Calculated properties

Q: What does r2SCAN meta-GGA give for NbRuSi (Pnma, no. 62)?
A: The E_hull is 0.0 meV atom⁻¹, the cohesive energy per atom is 6.53 eV atom⁻¹, the N(EF) is 0.69 per eV per atom, the band-structure Sommerfeld coefficient γ_band is 4.86 mJ/(mol K²) and the mass per unit volume is 8.34 g/cm3.

Task: estimate the r2SCAN meta-GGA result for AgCuSbS4 (Imma).
Answer: E_hull 78 meV atom⁻¹, cohesive energy per atom 3.18 eV atom⁻¹, N(EF) 0.11 per eV per atom, band-structure Sommerfeld coefficient γ_band 1.75 mJ/(mol K²), mass per unit volume 4.82 g/cm3 and SOC-corrected formation energy -0.154 eV atom⁻¹

Task: estimate the r2SCAN meta-GGA result for Ta5GeB2 (I4/mcm).
Answer: E_hull 0.0 meV atom⁻¹, cohesive energy per atom 7.66 eV atom⁻¹, N(EF) 0.30 per eV per atom, band-structure Sommerfeld coefficient γ_band 5.76 mJ/(mol K²), mass per unit volume 14.64 g/cm3 and SOC-corrected formation energy -0.668 eV atom⁻¹

Q: What does r2SCAN meta-GGA give for Sc₂RuGe (P4/mmm, no. 123)?
A: The E_hull is 110 meV atom⁻¹, the cohesive energy per atom is 5.25 eV atom⁻¹, the N(EF) is 0.42 per eV per atom, the band-structure Sommerfeld coefficient γ_band is 3.92 mJ/(mol K²) and the mass per unit volume is 6.35 g/cm3.

Q: What does r2SCAN meta-GGA give for La₅Co₂Cu₅ (C2/m, no. 12)?
A: The E_hull is 118 meV atom⁻¹, the cohesive energy per atom is 4.08 eV atom⁻¹, the N(EF) is 0.83 per eV per atom, the band-structure Sommerfeld coefficient γ_band is 23.4 mJ/(mol K²) and the mass per unit volume is 6.97 g/cm3.

Task: estimate the r2SCAN meta-GGA result for BaInGa (P6̄m2, no. 187).
Answer: E_hull 47 meV atom⁻¹, cohesive energy per atom 2.99 eV atom⁻¹, N(EF) 0.52 per eV per atom, band-structure Sommerfeld coefficient γ_band 3.72 mJ/(mol K²) and mass per unit volume 5.45 g/cm3

Q: What does r2SCAN+rVV10 give for BaCuSb (P6₃/mmc, no. 194)?
A: The E_hull is 0.0 meV atom⁻¹, the cohesive energy per atom is 3.89 eV atom⁻¹, the N(EF) is 0.06 per eV per atom, the band-structure Sommerfeld coefficient γ_band is 0.42 mJ/(mol K²), the mass per unit volume is 6.22 g/cm3 and the SOC-corrected formation energy is -0.838 eV atom⁻¹.

Task: estimate the r2SCAN meta-GGA result for Y₄Ge₃ (I4̄3d, no. 220).
Answer: E_hull 0.0 meV atom⁻¹, cohesive energy per atom 5.03 eV atom⁻¹, N(EF) 0.05 per eV per atom, band-structure Sommerfeld coefficient γ_band 0.91 mJ/(mol K²) and mass per unit volume 5.50 g/cm3

Q: What does r2SCAN+rVV10 give for BiSn3Te6 (P21/m)?
A: The E_hull is 44 meV atom⁻¹, the cohesive energy per atom is 3.00 eV atom⁻¹, the N(EF) is 0.24 per eV per atom, the band-structure Sommerfeld coefficient γ_band is 5.6 mJ/(mol K²), the mass per unit volume is 6.48 g/cm3 and the SOC-corrected formation energy is -0.177 eV atom⁻¹.

Task: estimate the r2SCAN meta-GGA result for Ag₂ZnGa (Fm3̄m, no. 225).
Answer: E_hull 76 meV atom⁻¹, cohesive energy per atom 2.47 eV atom⁻¹, N(EF) 0.19 per eV per atom, band-structure Sommerfeld coefficient γ_band 1.80 mJ/(mol K²) and mass per unit volume 9.04 g/cm3

Q: What does r2SCAN meta-GGA give for YPd (Pnma, no. 62)?
A: The E_hull is 0.0 meV atom⁻¹, the cohesive energy per atom is 5.03 eV atom⁻¹, the N(EF) is 0.66 per eV per atom, the band-structure Sommerfeld coefficient γ_band is 3.08 mJ/(mol K²) and the mass per unit volume is 7.29 g/cm3.

Q: What does r2SCAN meta-GGA give for Y2HfIr4Ga3 (P-4m2)?
A: The E_hull is 66 meV atom⁻¹, the cohesive energy per atom is 6.02 eV atom⁻¹, the N(EF) is 0.43 per eV per atom, the band-structure Sommerfeld coefficient γ_band is 10.0 mJ/(mol K²), the mass per unit volume is 11.84 g/cm3 and the SOC-corrected formation energy is -0.843 eV atom⁻¹.

Task: estimate the r2SCAN meta-GGA result for Pd₂CuAs (Fm3̄m, no. 225).
Answer: E_hull 91 meV atom⁻¹, cohesive energy per atom 3.93 eV atom⁻¹, N(EF) 0.38 per eV per atom, band-structure Sommerfeld coefficient γ_band 3.56 mJ/(mol K²) and mass per unit volume 10.15 g/cm3

Q: What does r2SCAN meta-GGA give for Mg2Co5SiB2 (P4/mbm)?
A: The E_hull is 0.0 meV atom⁻¹, the cohesive energy per atom is 4.69 eV atom⁻¹, the N(EF) is 0.22 per eV per atom, the band-structure Sommerfeld coefficient γ_band is 5.2 mJ/(mol K²) and the mass per unit volume is 6.42 g/cm3.

Task: estimate the r2SCAN+rVV10 result for SrLaTe₂ (R3̄m, no. 166).
Answer: E_hull 41 meV atom⁻¹, cohesive energy per atom 4.70 eV atom⁻¹, N(EF) 0.49 per eV per atom, band-structure Sommerfeld coefficient γ_band 4.68 mJ/(mol K²), mass per unit volume 5.71 g/cm3 and SOC-corrected formation energy -1.893 eV atom⁻¹

Task: estimate the r2SCAN meta-GGA result for Ni2PtZn4 (I4/mmm).
Answer: E_hull 73 meV atom⁻¹, cohesive energy per atom 3.27 eV atom⁻¹, N(EF) 0.28 per eV per atom, band-structure Sommerfeld coefficient γ_band 4.69 mJ/(mol K²), mass per unit volume 9.77 g/cm3 and SOC-corrected formation energy -0.287 eV atom⁻¹